Within r2SCAN, ZnAlCl4 (P-3) is found to have a conventional cell volume (12 atoms) of 336.1 Å³.
Within r2SCAN, NbRu2 (P-6m2, No. 187) is found to have a conventional cell volume of 89.56 Å³, a number of atoms in the cell of 6 and a volume per atom of 14.93 Å³.
KCo2Nb3O10 (P4/mmm, No. 123) was studied in PBE+U, where its conventional cell volume equals 235.8 Å³ and its number of formula units Z equals 1.
Co2FePb (Fm-3m, No. 225) was studied in SevenNet-0 (machine-learned potential), where its conventional cell volume (Z = 4) equals 224.5 Å³.
ordered Ta1.5Nb1.5Ge (R32, No. 155) was studied in PBEsol, where its conventional cell volume (hexagonal axes, 24 atoms) equals 400.3 Å³.
Within r2SCAN, ordered Hf0.5Zr0.5SeTe (P2/m, No. 10) is found to have a conventional cell volume of 179.2 Å³ and a number of atoms in the cell of 6.
C17H13BrO2Se (P-1) was studied in r²SCAN+rVV10, where its conventional cell volume equals 702.4 Å³ and its number of atoms in the cell equals 68.
Within r2SCAN, Y2CSe (P63/mmc) is found to have a conventional cell volume of 162.7 Å³ and a number of formula units Z of 2.